Compound, Space group, Case, Functional, Remark, Result
tetragonal PbClF(001)/orthorhombic PdSe₂(001), -, -, r2SCAN+rVV10 with HSE06 band edges, -, valence band offset ΔE_v (positive if lower in the substrate) -2.85 eV
tetragonal K₂BaS₂, "I4/mmm, no. 139", -, PBEsol+D3(BJ), -, computed minimum direct energy gap 2.197 eV
Ca2Mg2GeSi, P4mm, Ge vacancy, hybrid DFT (HSE06), further charges may be stable, ε(+1/+2) − E_v 0.45 eV; E_c − ε(+1/+2) 0.04 eV; ε(0/+1) − E_v 0.48 eV; donor ionization energy (0/+1) 0.01 eV
Ti4Pt2In5, P2/m, on the lattice of Hf4Pt2In5, DFT-PBEsol, -, electronic density of states near the Fermi level (within about 0.4 eV) 0.828 states/eV per atom
monoclinic Zn₃BiClI₂, "Pm, no. 6", -, DFT (r2SCAN), -, lowest Γ-point phonon frequency excluding acoustic modes (imaginary reported as negative) -48.80 cm^-1
orthorhombic ZrFe₆Ga₆, "Immm, no. 71", -, DFT (r2SCAN), -, mean atomic volume 14 Å³/atom
Ca3In2Sn4, C2/m, -, DFT (r2SCAN), -, Ca 3d PDOS at E_F (states/eV/Ca atom) 0.11; In 5s PDOS at E_F (states/eV/In atom) 0.079; In 5p PDOS at E_F (states/eV/In atom) 0.089; Sn 5s PDOS at E_F (states/eV/Sn atom) 0.026; Sn 5p PDOS at E_F (states/eV/Sn atom) 0.17
rhombohedral HfP₂S₆, "R3, no. 146", -, r2SCAN+rVV10 and r2SCAN, -, electron Fröhlich parameter α_e 1.19; polaron binding energy for electrons 47 meV; effective LO phonon energy ħω_LO 39 meV
tetragonal La₅InTe₄, "I4/m, no. 87", "Se on the Te site, 1 in 16", r2SCAN+SOC, -, electronic density of states near the Fermi level (within about 0.4 eV) 0.486 states/eV per atom
glassy SiC₀.₅₄₄N₀.₂₁₁ (mass density 2.736 g cm⁻³), -, -, r2SCAN+rVV10, a learned potential made the glass; this method failed its lab check; its conductivities tend to be low, Allen-Feldman thermal conductivity at 100 K 0.476 W/mK; Allen-Feldman thermal conductivity at 150 K 0.734 W/mK; Allen-Feldman thermal conductivity at 200 K 0.911 W/mK; Allen-Feldman thermal conductivity at 250 K 1.03 W/mK; Allen-Feldman thermal conductivity at 400 K 1.21 W/mK; Allen-Feldman thermal conductivity at 500 K 1.27 W/mK
orthorhombic Cd₂Pb₃S₃Se₂, "Imm2, no. 44", -, PET-OMAD-S (machine-learned potential), -, lowest Γ-point phonon frequency excluding acoustic modes (imaginary reported as negative) -38.60 cm^-1
n-decane (C₁₀H₂₂), -, -, r2SCAN+rVV10, -, effective mass of holes at an angle of 14° to [111] 2.3 m0; effective mass of holes at an angle of 34° to [11−1] 5.4 m0; effective mass of holes at an angle of 14° to [1−10] 10 m0
tetragonal ScZrRuCo, "P4mm, no. 99", "+2.4% biaxial strain in the (100) plane, other dimensions held", hybrid DFT (HSE06), -, lowest Γ-point phonon frequency excluding acoustic modes (imaginary reported as negative) 122.8 cm^-1
tetragonal Ba₂Ag₃Zn₄In, "P-4m2, no. 115", -, DFT (r2SCAN), -, shear modulus of elasticity 10.5 GPa; modulus of elasticity in tension 29.4 GPa; ν 0.40; ρ_calc 6.79 g cm⁻³; hydrostatic bulk modulus 48.9 GPa; A^U 2.4
tetragonal Ta₃Nb₅, "P4/mmm, no. 123", -, DFT (r2SCAN), -, 450 nm reflectance 51 %; 550 nm reflectance 47 %; 633 nm reflectance 49 %; 650 nm reflectance 52 %
CdTeS (25.7% S), "F-43m, no. 216", random solid solution, hybrid DFT (HSE06), -, computed energy band gap 1.5 eV